According to rVV10, a substitutional tantalum impurity at the antimony site (TaSb) (5-fold site) in stibnite antimony sulfide (substituted fraction x = 1/16) (remark: doubtful: the moment doesn't fit the electron count, so bands are partly filled on this k-mesh) has a M_tot per cell of 0.672 μB and a maximum local spin moment of 0.292 μB. At the mBEEF level, Nb2LiNaTe4 (space group P-3m1, no. 164) shows a formation energy from the elements of -0.72 eV atom⁻¹. At the r2SCAN+rVV10 level, BaPdH2Cl8 (space group P-1) shows a mean atomic volume of 21.9 A^3/atom. At the r2SCAN+rVV10 level, BaSnTe2 (space group P21/c) (at 300 K) shows a median speed of heat-carrying phonons along the highest-κ direction of 1.1 km/s and a median phonon lifetime (heat-carrying modes, κ_max direction) of 5.4 ps. According to rVV10, a neutral Li interstitial in Sc2Br2Cl (space group C2/m) (30-atom cell, from the pure elements) has a ΔEf of -0.46 eV. According to r²SCAN, Cu4Sr2GeSi3 (space group P-4m2, no. 115) has a maximum ρλ over the transport axes of 19.4 ×10⁻¹⁶ Ω m². According to r²SCAN, BaFeIrP2 (space group I-4m2) (remark: The state that began with all its spins parallel has lost its moments, and lies 26 meV per spin above this order in r2SCAN, which is far less than parallel spins do in the model. So its spins don't follow the model, and none of these values can be relied on) has a Weiss temperature of -982 K. At the r2SCAN with HSE06 band edges level, N on Al's site in ScAlN2 (space group Pmc21) shows a (2+/0) CTL above the VBM of 1.41 eV, a (2+/0) CTL below the CBM of 2.81 eV and a (3−/4−) CTL above the VBM of 3.09 eV. According to r2SCAN + SOC, electrons in KClO4 (space group Pnma) has a maximum power factor per unit relaxation time (PF/τ) at 300 K of 3.2 ×10¹⁰ W/(m K² s), a maximum power factor per unit relaxation time (PF/τ) at 600 K of 8.8 ×10¹⁰ W/(m K² s) and a maximum power factor per unit relaxation time (PF/τ) at 900 K of 16 ×10¹⁰ W/(m K² s). At the r²SCAN level, InAuPdTi (space group F-43m, no. 216) shows an indium 5s occupation number per atom of 1.2, a normalized first moment of the occupied In 5s projected density of states about EF of -6.67 eV, an indium 5p occupation number per atom of 2.6 and a normalized first moment of the occupied In 5p projected density of states about EF of -3.51 eV. According to r²SCAN, HfCr5P3 (space group P21/m) has a formation energy from the elements of -0.57 eV atom⁻¹. At the HSE06 level, the carbon–beryllium complex (CN–BeAl) in wurtzite aluminum nitride (remark: Be_Al–C_N(+6) can rearrange into a lower defect; Be_Al–C_N(+6) may not be converged) shows a spin magnetic moment in the +6 charge state of 0 μB. At the r2SCAN+rVV10 level, WHfO5 (space group P2_1/c, no. 14) (spin-paired calculation) shows a mean atomic volume of 12.0 A^3/atom. According to HSE06, neutral interstitial aluminum (Al_i) in AlIn2P3 (space group C222, no. 21) (24-atom host supercell, chemical potentials taken from the elemental phases) (remark: doubtful: it includes the strain energy of another functional's geometry) has a ΔEf of 4.05 eV. At the HSE12s level, Pt3Pd2Co3 (space group P3m1, no. 156) shows a calculated energy band gap of 0.00 eV. At the r²SCAN level, AuPt4Pd (space group P4/mmm, no. 123) shows a R(450 nm) of 66 %, a R(550 nm) of 72 %, a R(633 nm) of 75 % and a R(650 nm) of 76 %. According to r2SCAN+rVV10 with HSE06 band edges, Cmce BaSiN2(010) on Fm-3m CaF2(110) has a valence-band offset (BaSiN2 minus CaF2) of 5.83 eV and a conduction-band offset (BaSiN2 minus CaF2) of 0.47 eV. According to GW (G0W0 from r2SCAN), ordered BSe0.5S0.5 (space group R3m, no. 160) (start: r²SCAN) has a calculated energy band gap of 3.06 eV. At the r2SCAN+rVV10 level, AmTlS2 (space group R-3m, no. 166) shows a volume-normalised absorption cross-section of a small spherical particle in water over 400–700 nm of 8.5 μm²/μm³ and a volume-normalised absorption cross-section of a small spherical particle in water over 700–1350 nm of 3.0 μm²/μm³. At the r2SCAN+rVV10 level, C16H14Br2N2O2 (space group P21/c) shows a ΔE_hull of 246 meV atom⁻¹, a crystal binding energy relative to isolated atoms of 4.99 eV atom⁻¹ and a theoretical density of 1.91 g/cm3. According to r²SCAN, RuNi2Sc5 (space group I4/mcm, no. 140) has a formation energy from the elements of -0.41 eV atom⁻¹. At the PBEsol level, ReV (space group P2_1/m, no. 11) ([010], [100] shear strain component = +3%) shows a mean density of states in a window of roughly ±0.2 eV centred on EF of 0.596 states/eV per atom, a Fermi velocity averaged over the Fermi surface of 5.271 10⁵ m/s, an E_strain of 5.706 meV atom⁻¹ and a σ_shear of 4.504 GPa. According to HSE06 + SOC, electrons in α-PtO2 (space group P-3m1) has a Seebeck coefficient (1e+18 cm⁻³ doping, 300 K) of -645 uV/K, a Seebeck coefficient (1e+19 cm⁻³ doping, 300 K) of -447 uV/K, a Seebeck coefficient (1e+20 cm⁻³ doping, 300 K) of -254 uV/K and a Seebeck coefficient (1e+21 cm⁻³ doping, 300 K) of -96 uV/K. At the r2SCAN+rVV10 level, BiCaBa (space group P4/nmm, no. 129) shows a Ba magnetic moment of 0.16 μB and a Ca magnetic moment of 0.20 μB. At the r²SCAN level, Li2OHI (space group Pnma, no. 62) shows an average Bader volume per Li atom of 3.6 Å^3, an average Bader volume per O atom of 21.9 Å^3, an average Bader volume per H atom of 3.1 Å^3 and an average Bader volume per I atom of 61.3 Å^3. According to r²SCAN, Co2MgY (space group P2/m, no. 10) has a shear modulus of elasticity of 38 GPa and a Young's modulus E of 98 GPa. According to r²SCAN, Ag2RbF3 (space group Pmmn, no. 59) has a nearest-neighbour Ag–F distance of 2.32 Å and a nearest-neighbour Rb–F distance of 2.84 Å. According to r²SCAN, a neutral yttrium vacancy defect (VY) in Ru2YSi2 (space group I4/mmm, no. 139) (Y-rich regime) has a formation energy of the unrelaxed defect of 5.13 eV and a ΔM_net of 0.0 μB. At the HSE06 level, Sc3MgY3Se8 (space group R-3m, no. 166) shows a calculated energy band gap of 0.00 eV. At the r2SCAN+rVV10 level, CuBaBr3 (space group P2_1/c, no. 14) shows a density-of-states mass of conduction electrons of 0.41 m_0, a NC (300 K) of 6.6e+18 per cm³, an energy distance from the lowest conduction band to the next of 0.63 eV, a hole eff. mass of 16 m_0, a m*_DOS,h of 10 m_0 and a valence-band effective DOS at 300 K of 8.2e+20 per cm³. At the HSE06 level, KLa(NH2)4 (space group C2/c) shows a calculated minimum direct band gap of 4.09 eV and a calculated band gap in the presence of spin-orbit coupling of 4.02 eV. At the HSE06 + SOC level, p-type conduction in PdHgCs2Cl6 (space group I4/mmm, no. 139) shows a Seebeck coefficient (1e+18 cm⁻³ doping, 300 K) of 606 uV/K, a Seebeck coefficient (1e+19 cm⁻³ doping, 300 K) of 408 uV/K, a Seebeck coefficient (1e+20 cm⁻³ doping, 300 K) of 212 uV/K and a Seebeck coefficient (1e+21 cm⁻³ doping, 300 K) of 49 uV/K.